Calculated properties

r2SCAN meta-GGA run on intermetallic TaNi6In (space group P4/mmm, #123) finished: modulus of rigidity = 99.9 GPa, elastic modulus (E) = 258 GPa, Poisson coefficient = 0.29, theoretical density = 11 g cm⁻³, inverse volume compressibility = 204 GPa, A_U = 0.43
r2SCAN meta-GGA run on intermetallic Ti8PtCu3 (space group P4/mmm, #123) finished: lightness (L*) = 83, a* value = -3, CIE b* = 5, CIELAB chroma = 6
r2SCAN meta-GGA run on Mg6InSn5 (space group Immm) finished: average volume of magnesium atoms by Bader partitioning = 8.0 Å3, average volume of indium atoms by Bader partitioning = 35.4 Å3, average volume of tin atoms by Bader partitioning = 39.4 Å3
r2SCAN meta-GGA run on diamond cubic silicon, iron-zinc pair (Fe_i–Zn_Si) (remark: at or just beyond a band edge in HSE06) finished: (1+/0) charge transition level above the VBM = -0.06 eV
r²SCAN + SOC run on strontium lead fluoride SrPb3F8 (space group I4/mmm, #139) finished: bandgap (r2SCAN, SOC included) = 4.70 eV
r2SCAN meta-GGA run on intermetallic ScTi2Ni9 (space group P4/mmm, #123) finished: modulus of rigidity = 92.4 GPa, elastic modulus (E) = 239 GPa, Poisson coefficient = 0.29, theoretical density = 7.92 g cm⁻³, inverse volume compressibility = 194 GPa, A_U = 0.71
r²SCAN+U run on BiCoTeO6 (space group P-31c, #163) finished: O quadrupolar coupling constant C_Q (absolute value) = 6.84 MHz, highest O NQR frequency = 1.92 MHz
r²SCAN+rVV10 run on potassium bismuth indium chloride KBiIn2Cl6 (space group R3, #146) finished: electron effective mass for density of states calculations = 1.2 m_0, effective DOS N_c (T = 300 K) = 3.2e+19 cm^-3, splitting between the lowest and second-lowest conduction bands = 0.92 eV, effective mass (holes) = 3.7 m_0, m*_DOS,h = 5.0 m_0, N_v at 300 K = 2.8e+20 cm^-3